First-principles data

Task: estimate the r2SCAN+rVV10 result for CuTi₂SbO₆ in P3̄, no. 147.
Answer: computed electronic band gap 1.19 eV

Task: estimate the DFT (r2SCAN) result for KPr(SO₄)₂ in P1̄, no. 2 (remark: 4f levels left out).
Answer: computed electronic band gap 6.27 eV

When InGaO3 (β-Ga2O3 type, C2/m) is measured, the band gap is 3.3 eV (approximate).
Q: What does DD-r2SCANH give for hexagonal InGaO3 in P63/mmc?
A: The computed electronic band gap is 4.14 eV.

Q: What does hybrid DFT (HSE06) give for ordered SrAl₁.₅Ga₂.₅S₇ in P1, no. 1?
A: The computed electronic band gap is 3.11 eV.